Simulation summary

At the vdW-DF-cx level, substitutional Ba on the Cs site (6-fold site) in Cs<sub>3</sub>IrF<sub>6</sub> (C2/m) (1-in-9 replacement) shows a net spin moment of the cell of 1 μB and a largest spin moment on one atom of 0.810 μB.
At the PBEsol level, substitutional Sr on the Zr site (8-fold site) in Zr<sub>3</sub>GeO<sub>8</sub> (I-42m) (1-in-6 replacement) shows a net spin moment of the cell of 2 μB and a largest spin moment on one atom of 0.225 μB.
At the MVS level, substitutional Au on the Si site in akimotoite (magnesium metasilicate) (Au doping level: 25%) shows a net spin moment of the cell of 0.999 μB and a largest spin moment on one atom of 0.453 μB.
At the PBEsol level, S substituting for O (site 1 of 2) in Ni2InTaO6 (R3) (1 in 24) shows a net spin moment of the cell of 0.000 μB and a largest spin moment on one atom of 1.414 μB.
According to PBEsol, neutral interstitial Mn in Cs<sub>2</sub>SrMnBr<sub>6</sub> (P-3m1) (30-atom host supercell) has a net spin moment of the cell of 18 μB and a largest spin moment on one atom of 4.419 μB.
According to optB88-vdW, substitutional Cr on the Zn site in wurtzite zinc sulfide (P6<sub>3</sub>mc) (Cr doping level: 25%) has a net spin moment of the cell of 4 μB and a largest spin moment on one atom of 3.836 μB.
According to HSE06, substitutional Ge on the C site in Mn<sub>2</sub>ZnC (R-3m) (1-in-7 replacement) (remark: doubtful) has a net spin moment of the cell of 43.99 μB.
At the vdW-DF-C09 level, Pd substituting for Bi (site 2 of 2) in SrBi2O4 (C2/m) (12.5% Pd) shows a net spin moment of the cell of 1 μB and a largest spin moment on one atom of 0.395 μB.
At the PBEsol level, a neutral missing Al atom (site 4 of 4) in GaAl<sub>4</sub>B<sub>3</sub>N<sub>8</sub> (Cm) (32-atom host supercell) (remark: doubtful: the moment doesn't fit the electron count, so bands are partly filled on this k-mesh) shows a net spin moment of the cell of 1.125 μB and a largest spin moment on one atom of 0.506 μB.
According to PBEsol+SOC, substitutional Ru on the Ti site (site 1 of 2) in hexagonal barium titanate (1-in-6 replacement) has a net spin moment of the cell of 1.987 μB, a largest spin moment on one atom of 1.308 μB and a largest orbital moment on one atom, in size of 0.061 μB.
At the r2SCAN level, neutral interstitial P in rhabdophane-type lanthanum phosphate (36-atom host supercell) shows a net spin moment of the cell of 1 μB and a largest spin moment on one atom of 0.173 μB.
At the PBEsol level, a neutral missing Y atom in YTaN<sub>2</sub>O (Pmc2<sub>1</sub>) (40-atom host supercell) shows a net spin moment of the cell of 1 μB and a largest spin moment on one atom of 0.245 μB.
At the r²SCAN+rVV10 level, neutral N in an interstitial position in Mg<sub>14</sub>MnGa (P-6m2) (48-atom host supercell) (remark: doubtful) shows a net spin moment of the cell of 12.28 μB.
At the r²SCAN+rVV10 level, neutral Cu in an interstitial position in monoclinic barium carbonate (P2<sub>1</sub>/m) (40-atom host supercell) shows a net spin moment of the cell of 1 μB and a largest spin moment on one atom of 0.305 μB.
According to PBEsol, substitutional Te on the Br site (site 2 of 2) in CaH<sub>2</sub>PbO<sub>2</sub>Br<sub>2</sub> (Cm) (1-in-8 replacement) has a net spin moment of the cell of 1 μB and a largest spin moment on one atom of 0.446 μB.
According to LDA, Mg substituting for Al (6-fold site) in θ-Al2O3 (C2/m) (1 in 12) (remark: doubtful) has a net spin moment of the cell of 0.497 μB and a largest spin moment on one atom of 0.109 μB.